First-principles data

Q: What does r2SCAN+rVV10 give for tetragonal BiInS2 in I-42d, no. 122?
A: The ρ is 5.32 g/cm³, the energy above the lowest-energy combination of other phases is 198 meV atom⁻¹, the E_coh per atom is 3.22 eV/atom and the DOS at E_F is 0.02 per eV per atom.

Q: What does HSE06 give for ZnGeS3 in R-3?
A: The formation enthalpy is -0.4 eV/atom.

Q: What does r2SCAN give for hexagonal ZrPd6Si4 in P-6m2, no. 187?
A: The elastic tensor component C11 is 260 GPa, the elastic tensor component C12 is 145 GPa, the elastic tensor component C13 is 152 GPa, the elastic tensor component C33 is 249 GPa and the elastic tensor component C44 is 74.9 GPa.

Q: What does r2SCAN give for the Ti2Ga/4H-SiC (0001) contact?
A: The specific interfacial energy is 1.40 J/m2.

Q: What does r2SCAN+rVV10 give for monoclinic BaSe2F10 in C2/c, no. 15?
A: The average on-site harmonic force constant for barium is 91 N/m, the average on-site harmonic force constant for selenium is 492 N/m and the average on-site harmonic force constant for fluorine is 129 N/m.

Task: estimate the r2SCAN result for trigonal Na3Cr2H9 in P-3m1, no. 164.
Answer: per-atom electron population of the occupied Cr(3d) states 4.9, Cr 3d-band center vs. VBM (occupied states) -0.63 eV, per-atom electron population of the occupied H(1s) states 1.3 and H 1s-band center vs. VBM (occupied states) -1.89 eV

Task: estimate the r2SCAN with HSE06 band edges result for the point defect F_{i} in monoclinic SrTaF7 in P21/m, no. 11 (defect formation energy minimized over growth conditions).
Answer: defect formation energy E^f for a mid-gap Fermi level 0.27 eV

Q: What does r2SCAN give for cubic Co3CuAl4 in Im-3m, no. 229?
A: The incompressibility is 160 GPa.

Task: estimate the r2SCAN+rVV10 result for Cr2AlC (0001) [P63/mmc] on BaMg2Sb2 (0001) [P-3m1].
Answer: shortest film–substrate distance 2.72 Å and interface dipole barrier 1.63 eV

Task: estimate the r2SCAN+rVV10 result for Pm-3m RuAl(100) on Immm K2PtS2(011) (remark: this method failed a lab check: work of separation).
Answer: work of separation 1.62 J/m2

Q: What does r2SCAN with HSE06 band edges give for the point defect Mg_{In} in orthorhombic LaInO3?
A: The number of singly occupied orbitals in the +1 charge state is 0.00, the number of singly occupied orbitals in the 0 charge state is 1 and the number of singly occupied orbitals in the -1 charge state is 0.00.

Q: What does HSE06 give for rhombohedral LiNi2AtO6 in R3, no. 146?
A: The theoretical minimum direct band gap is 1.74 eV and the theoretical energy gap including spin-orbit interaction is 1.69 eV.

Task: estimate the r2SCAN result for rhombohedral NiPd12Au6 in R-3, no. 148.
Answer: spontaneous magnetization 0.14 T and spin polarization of the density of states at the Fermi level -58 %

Task: estimate the r2SCAN result for Y3Al2 in P4/mbm.
Answer: CIE 1976 lightness 73, a* value 6, b* 9 and C*_ab 11

Q: What does r2SCAN give for Cs2GaF5 in P4/mmm?
A: The r2SCAN E_g w/o SOC is 6.51 eV.

Task: estimate the PBEsol+DMFT result for the point defect V_{Se}⁰ in tetragonal Cd4MnSe4Te in I-4, no. 82 (cell size N_atoms = 30).
Answer: maximum long-time d-shell magnetic moment in the paramagnetic phase 4.844 μ_B and highest instantaneous on-site magnetic moment of the d electrons 4.860 μ_B

Task: estimate the r2SCAN result for tetragonal Hf2CrPt9 in P4/mmm, no. 123.
Answer: absolute value of eQV_zz/h at the chromium nucleus 8.16 MHz and frequency of the uppermost Cr NQR line 4.08 MHz

Task: estimate the r2SCAN result for CaPd(CO3)2 in R-3 (at 300 K).
Answer: frequency below which phonons contribute 50% of κ_L 65 cm⁻¹ and frequency below which phonons contribute 90% of κ_L 168 cm⁻¹

Task: estimate the r2SCAN with HSE06 band edges result for the HfSi/Si (110) contact, with Er segregation (remark: this method failed its lab check; 4f levels left out).
Answer: n-type Schottky barrier height 0.28 eV and p-type Schottky barrier height 0.84 eV

Q: What does HSE06 give for rhombohedral Li3NbS3Te in R3m, no. 160 (under biaxial strain of -1% in the (0001) plane)?
A: The theoretical band-gap energy is 3.1 eV.

Q: What does r2SCAN give for a B-for-Zn substitution (site 1 of 2) in ordered Mg0.5Zn0.5O in Pmma (1 in every 8 substituted)?
A: The a-axis lattice constant is 8.104 Å, the b-axis length is 3.070 Å, the c is 6.272 Å, the ⟨d⟩ from the doped site to its 6 NNs is 1.885 Å and the volume change per atom is 2.596 %.

Task: estimate the HSE06 result for Ca2AgCoN2 in Pmmm.
Answer: theoretical band-gap energy 1.1 eV

Task: estimate the r2SCAN result for KSH in P21/m.
Answer: E above hull 0.0 meV atom⁻¹, E_coh per atom 2.96 eV/atom and ρ 1.73 g/cm³
In the lab, KSH (B22, R-3m) shows a density of 1.71 g/cm³.

Task: estimate the r2SCAN result for trigonal Cs3Er(PO4)2 in P-3m1, no. 164.
Answer: formation enthalpy -2.8 eV/atom